Computed values

When GdPdIn [P-62m] is calculated with PBEsol, the magnetic moment is 2.4 Bohr magnetons per atom. When FeNi6Pt5 [Immm] is calculated with r2SCAN, the magnetic moment is 0.8 Bohr magnetons per atom.